Crystal; Space group; Functional; Result
LaZrSi; P4/nmm, No. 129; DFT (r2SCAN); "volume of the conventional unit cell 150.7 Å³; number of formula units Z 2"
HfMoO4; P2_1, No. 4; DFT (PBE); "cell volume V 133.2 Å³; number of formula units Z 2"
MgSnTa2O8; Amm2; PET-OMat-S (machine-learned potential); "unit cell volume 338.7 Å³; number of formula units Z 2; volume per atom 14.11 Å³"
La2Zn3Ge; Pmm2, No. 25; DFT-LDA; "volume of the conventional unit cell 132.1 Å³; number of atoms in the cell 6"